Calculated properties

r2SCAN with HSE06 band edges run on LaZn on 4H-SiC (000-1) (remark: this method failed its lab check) finished: barrier height Φ_Bn = 2.06 eV, barrier height Φ_Bp = 1.08 eV
r2SCAN with HSE06 band edges run on Zr on Si (001) finished: barrier height Φ_Bn = -0.02 eV, barrier height Φ_Bp = 1.14 eV [expt.: Zr on Si: Schottky barrier for electrons 0.55 eV (n-type; contact is a silicide of the listed metal), Schottky barrier for holes 0.55 eV ((111) face, p-type, polycrystalline contact, photoresponse)]
r2SCAN+rVV10 with HSE06 band edges run on Fe (110) in contact with Si2N2O (010) finished: barrier height Φ_Bn = 3.93 eV
r2SCAN with HSE06 band edges run on ZrSi on Si(001), with segregated Mo (remark: this method failed its lab check) finished: barrier height Φ_Bn = 0.48 eV, barrier height Φ_Bp = 0.64 eV
r2SCAN with HSE06 band edges run on Zr2Si on Si (110) (remark: this method failed its lab check) finished: barrier height Φ_Bn = 0.34 eV, barrier height Φ_Bp = 0.78 eV
r2SCAN+rVV10 with HSE06 band edges run on C2/c SrSiO3 (10-1) contacted by P63/mmc Hf (0001) (remark: this method failed a lab check: a barrier's change between two metals on one substrate) finished: barrier height Φ_Bn = 0.92 eV, barrier height Φ_Bp = 5.54 eV
r2SCAN with HSE06 band edges run on ScSb on c-BN (110) (remark: this method failed its lab check) finished: barrier height Φ_Bn = 2.37 eV, barrier height Φ_Bp = 3.41 eV
r2SCAN+rVV10 with HSE06 band edges run on Fm-3m Ar (111) contacted by Fm-3m TaC (100) (remark: this method failed a lab check: a barrier's change between two metals on one substrate) finished: barrier height Φ_Bn = 2.68 eV, barrier height Φ_Bp = 7.73 eV
r2SCAN with HSE06 band edges run on RhSn2 on ZnSe (110) (remark: this method failed its lab check) finished: barrier height Φ_Bn = 1.08 eV, barrier height Φ_Bp = 1.21 eV
r2SCAN+rVV10 with HSE06 band edges run on Fm-3m Li2O (111) contacted by P21/c Pd7Se2 (100) (remark: this method failed a lab check: a barrier's change between two metals on one substrate) finished: barrier height Φ_Bn = 4.62 eV, barrier height Φ_Bp = 2.04 eV
r2SCAN+rVV10 with HSE06 band edges run on R-3c Al2O3 (01-12) contacted by Ibam V6Si5 (010) (remark: this method failed a lab check: a barrier's change between two metals on one substrate) finished: barrier height Φ_Bn = 3.67 eV, barrier height Φ_Bp = 4.52 eV
r2SCAN+rVV10 with HSE06 band edges run on F-43m GaP (111)B contacted by P63/mcm Sc5Si3 (0001) (remark: this method failed a lab check: a barrier's change between two metals on one substrate) finished: barrier height Φ_Bn = 1.02 eV, barrier height Φ_Bp = 1.19 eV
r2SCAN with HSE06 band edges run on Ni3Ge on Si (001) finished: barrier height Φ_Bn = 0.469 eV, barrier height Φ_Bp = 0.650 eV
r2SCAN+rVV10 with HSE06 band edges run on monolayer WSSe (Se side down) contacted by ZrN (100) (remark: this method failed a lab check: a barrier's change between two contacts, against spectra) finished: barrier height Φ_Bn = 0.288 eV, barrier height Φ_Bp = 1.64 eV
r2SCAN with HSE06 band edges run on LaPd5 on InAlAs2 (001) (remark: this method failed its lab check) finished: barrier height Φ_Bn = 0.61 eV, barrier height Φ_Bp = 0.75 eV
r2SCAN+rVV10 with HSE06 band edges run on Fe (110) in contact with BaF2 (111) finished: barrier height Φ_Bn = 2.80 eV